[r2SCAN] half-Heusler BiPtDy: mean phonon frequency (Dy) = 115 cm-1, mean phonon frequency (Pt) = 92 cm-1, mean phonon frequency (Bi) = 100 cm-1